{"formula": "IrFe4", "sg": "I4/m, no. 87", "xc": "GAM", "unit-cell volume (Z = 2) [Å³]": 128.3}
{"formula": "Cu6K2P5", "sg": "I4/mmm, no. 139", "xc": "r2SCAN", "unit-cell volume (Z = 2) [Å³]": 465.9}